First-principles data

AgBiTe$_2$ (R$\bar{3}$m) by rev-vdW-DF2 → volume of the conventional unit cell (hexagonal axes, 12 atoms) 351.4 Å³